Simulation summary

tetragonal Hf4VC5 (space group I4/mmm, tetragonal); PET-MAD-S 1.6 (machine-learned potential); conventional cell volume (20 atoms) 236.8 Å³
tetragonal Li2CaI4 (space group P4_122, tetragonal); r2SCAN+rVV10; unit cell volume (28 atoms) 964.9 Å³